Within PBEsol+DMFT, the IrRh2In4 (10-11) surface in R-3m (3.8 Å film) is found to have an electronic heat capacity coefficient γ of 15.925 mJ/(mol K²). CaCu4P2 in P42/mnm was studied in r²SCAN, where its energy above hull equals 0.0 meV/atom, its cohesive energy equals 4.00 eV/atom, its states at Fermi level equals 0.17 per eV per atom, its unenhanced Sommerfeld coefficient equals 2.80 mJ/(mol K²) and its density equals 5.96 g/cm³. Within r²SCAN, SrAgO2 in P4/mmm is found to have an energy above hull of 0.0 meV/atom, a cohesive energy of 4.25 eV/atom, a states at Fermi level of 0.15 per eV per atom, an unenhanced Sommerfeld coefficient of 1.40 mJ/(mol K²) and a density of 6.37 g/cm³. Within r²SCAN, Ti5Sn3 in P63/mcm is found to have an energy above hull of 0.0 meV/atom, a cohesive energy of 4.54 eV/atom, a states at Fermi level of 0.67 per eV per atom, an unenhanced Sommerfeld coefficient of 12.72 mJ/(mol K²), a density of 6.51 g/cm³ and a formation energy with spin-orbit coupling of -0.389 eV/atom. Ca6InO8 in Fm-3m was studied in r²SCAN, where its vibrational entropy (50 K) equals 10 J/(mol K), its vibrational entropy (100 K) equals 61 J/(mol K), its vibrational entropy (200 K) equals 198 J/(mol K), its vibrational entropy (298 K) equals 314 J/(mol K), its vibrational entropy (600 K) equals 552 J/(mol K) and its vibrational entropy (1000 K) equals 738 J/(mol K). MnCo5 in P4/mmm was studied in r²SCAN, where its energy above hull equals 6 meV/atom, its cohesive energy equals 4.55 eV/atom, its states at Fermi level equals 0.93 per eV per atom, its unenhanced Sommerfeld coefficient equals 13.20 mJ/(mol K²) and its density equals 8.52 g/cm³. Within r2SCAN+rVV10, La3HfSb5 in P63/mcm is found to have an isochoric heat capacity (50 K) of 110.7 J/(mol K), an isochoric heat capacity (100 K) of 182.7 J/(mol K), an isochoric heat capacity (200 K) of 212.4 J/(mol K), an isochoric heat capacity (298 K) of 218.7 J/(mol K), an isochoric heat capacity (600 K) of 223.2 J/(mol K) and an isochoric heat capacity (1000 K) of 224.1 J/(mol K). Within PBEsol+DMFT, the (110) surface of Fe2AgAl3 in P4/mmm (8.1 Å film) is found to have an electronic heat capacity coefficient γ of 55.698 mJ/(mol K²). Within PBEsol+DMFT, Ti3ZnAl3Si2 in P-62m is found to have an electronic heat capacity coefficient γ of 21.645 mJ/(mol K²). Gd3AlO in Pm-3m was studied in r2SCAN, harmonic, at constant volume, where its harmonic heat capacity at 298 K by r2SCAN equals 115.5 J/(mol K). Within r²SCAN, LaPd4In6 in I-42m is found to have an energy above hull of 25 meV/atom, a cohesive energy of 3.78 eV/atom, a states at Fermi level of 0.33 per eV per atom, an unenhanced Sommerfeld coefficient of 8.5 mJ/(mol K²) and a density of 8.48 g/cm³. Within r²SCAN, Ca3MgPd8 in R3m is found to have an energy above hull of 45 meV/atom, a cohesive energy of 4.04 eV/atom, a states at Fermi level of 0.60 per eV per atom, an unenhanced Sommerfeld coefficient of 16.9 mJ/(mol K²) and a density of 7.52 g/cm³. Within PBEsol+DMFT, a sheet of NbTe2 in P63/mmc (1 layer) is found to have an electronic heat capacity coefficient γ of 7.929 mJ/(mol K²). ZnAl2GeN4 in I-42m was studied in first-order quasi-harmonic phonons in HSE06 (with r2SCAN's k-mesh correction), where its mean linear thermal expansion at 300 K by HSE06 equals 3.5 10⁻⁶/K, its mean linear thermal expansion from 300 to 1000 K by HSE06 equals 5.1 10⁻⁶/K, its mean Grüneisen parameter at 300 K by HSE06 equals 0.82, its thermal pressure coefficient at 300 K by HSE06 equals 2.04 MPa/K, its Reuss bulk modulus at 300 K by HSE06 equals 195.5 GPa and its heat capacity at constant pressure at 300 K by HSE06 equals 130.4 J/(mol K). Within PBEsol+DMFT, CoNi2Ga in P4/mmm is found to have an electronic heat capacity coefficient γ of 75.00 mJ/(mol K²). Zr6As2S in C2/m was studied in r²SCAN, where its energy above hull equals 41 meV/atom, its cohesive energy equals 5.85 eV/atom, its states at Fermi level equals 0.71 per eV per atom, its unenhanced Sommerfeld coefficient equals 15.12 mJ/(mol K²) and its density equals 6.70 g/cm³. hexagonal ZrRuP was studied in r²SCAN, where its volume at 300 K equals 15.36 Å³/atom, its density at 300 K equals 8.04 g/cm³, its static bulk modulus equals 221 GPa, its bulk modulus at 0 K equals 218 GPa, its bulk modulus at 300 K equals 214 GPa and its heat capacity at constant pressure at 300 K equals 70.2 J/(mol K). Within r2SCAN+rVV10, TlTeF5 in Pnma is found to have a vibrational entropy (50 K) of 46.2 J/(mol K), a vibrational entropy (100 K) of 99.4 J/(mol K), a vibrational entropy (200 K) of 179.2 J/(mol K), a vibrational entropy (298 K) of 236.6 J/(mol K), a vibrational entropy (600 K) of 349.3 J/(mol K) and a vibrational entropy (1000 K) of 436.8 J/(mol K). Zr2NiCu in P21/m was studied in PBEsol+DMFT, where its electronic heat capacity coefficient γ equals 6.944 mJ/(mol K²). Within r²SCAN, Pd2PtSb in F-43m is found to have an energy above hull of 78 meV/atom, a cohesive energy of 4.40 eV/atom, a states at Fermi level of 0.50 per eV per atom, an unenhanced Sommerfeld coefficient of 4.72 mJ/(mol K²), a density of 13.4 g/cm³ and a formation energy with spin-orbit coupling of -0.273 eV/atom. weberite Pb2Sb2O7 in Ima2 was studied in r2SCAN, quasi-harmonic to first order, at constant pressure, with the electrons' part, if any, where its heat capacity at constant pressure at 300 K by r2SCAN equals 220 J/(mol K). Experimentally, Pb2Sb2O7 (phase not stated) has a heat capacity of 215 J/(mol K) (298.15 K). Within r²SCAN, Ba2Ag2Ga3 in C2/m is found to have an energy above hull of 123 meV/atom, a cohesive energy of 2.93 eV/atom, a states at Fermi level of 0.52 per eV per atom, an unenhanced Sommerfeld coefficient of 8.54 mJ/(mol K²) and a density of 6.43 g/cm³. Within r²SCAN, Ti2BiAs in P63/mmc is found to have an energy above hull of 29 meV/atom, a cohesive energy of 4.31 eV/atom, a states at Fermi level of 0.39 per eV per atom, an unenhanced Sommerfeld coefficient of 3.72 mJ/(mol K²), a density of 7.91 g/cm³ and a formation energy with spin-orbit coupling of -0.669 eV/atom. W2CoB2 in Immm was studied in r²SCAN, where its vibrational entropy (50 K) equals 4.5 J/(mol K), its vibrational entropy (100 K) equals 23.5 J/(mol K), its vibrational entropy (200 K) equals 66.0 J/(mol K), its vibrational entropy (298 K) equals 101.0 J/(mol K), its vibrational entropy (600 K) equals 176.5 J/(mol K) and its vibrational entropy (1000 K) equals 237.5 J/(mol K). Within r2SCAN, quasi-harmonic to first order, at constant pressure, with the electrons' part, if any, SrLaMnNbO6 in Pc is found to have a heat capacity at constant pressure at 300 K by r2SCAN of 208 J/(mol K). CuAg6Zn5 in Immm was studied in r²SCAN, where its energy above hull equals 51 meV/atom, its cohesive energy equals 2.38 eV/atom, its states at Fermi level equals 0.26 per eV per atom, its unenhanced Sommerfeld coefficient equals 7.3 mJ/(mol K²) and its density equals 9.35 g/cm³. V3Rh3Pt2 in Pmmm was studied in r²SCAN, where its energy above hull equals 37 meV/atom, its cohesive energy equals 5.73 eV/atom, its states at Fermi level equals 0.79 per eV per atom, its unenhanced Sommerfeld coefficient equals 14.88 mJ/(mol K²), its density equals 12.71 g/cm³ and its formation energy with spin-orbit coupling equals -0.513 eV/atom. Ni2Au in P-3m1 was studied in PBEsol+DMFT, where its electronic heat capacity coefficient γ equals 66.09 mJ/(mol K²). the LaYFe2CGe2 (010) surface in Cm (4.0 Å film) was studied in PBEsol+DMFT, where its electronic heat capacity coefficient γ equals 17.409 mJ/(mol K²). Within r²SCAN, Hf2Pd in I4/mmm is found to have an energy above hull of 0.0 meV/atom, a cohesive energy of 6.12 eV/atom, a states at Fermi level of 0.58 per eV per atom, an unenhanced Sommerfeld coefficient of 4.08 mJ/(mol K²), a density of 13.31 g/cm³ and a formation energy with spin-orbit coupling of -0.516 eV/atom. Within r2SCAN+U, Fe2MoO4 in C2/m is found to have an isochoric heat capacity (50 K) of 15.4 J/(mol K), an isochoric heat capacity (100 K) of 51.1 J/(mol K), an isochoric heat capacity (200 K) of 107.8 J/(mol K), an isochoric heat capacity (298 K) of 135.8 J/(mol K), an isochoric heat capacity (600 K) of 163.1 J/(mol K) and an isochoric heat capacity (1000 K) of 170.1 J/(mol K). Within r²SCAN, V6SnGe in Pm-3 is found to have an energy above hull of 40 meV/atom, a cohesive energy of 4.62 eV/atom, a states at Fermi level of 1.30 per eV per atom, an unenhanced Sommerfeld coefficient of 24.56 mJ/(mol K²), a density of 7.26 g/cm³ and a formation energy with spin-orbit coupling of -0.226 eV/atom.